[PET-OMat-S (machine-learned potential)] Ga₂Mn₇O₆ (space group #12): conventional cell volume = 446.6 Å³, number of formula units Z = 2